Computed values

DFT (r2SCAN) gives Sc2MnIn [P4/mmm, tetragonal] an unscreened free-electron (Drude) plasma energy of 3.97 eV, a minimum unscreened ħω_p over polarizations of 3.18 eV, a lowest plasmon excitation energy of 13.14 eV, an α_s (opaque sample) of 47 %, a luminous transmittance T_lum for a 10 nm thin film of 31 % and a width of the photon-energy range with hyperbolic dispersion of 0.00 eV.
DFT (r2SCAN) predicts that Sr5In6 [P-6m2, hexagonal] has an unscreened free-electron (Drude) plasma energy of 2.71 eV, a minimum unscreened ħω_p over polarizations of 2.63 eV, a lowest plasmon excitation energy of 10.30 eV, a localised surface plasmon Q factor (−ε_1/ε_2) for 633 nm light of 0.31, an α_s (opaque sample) of 41 % and a luminous transmittance T_lum for a 10 nm thin film of 30 %.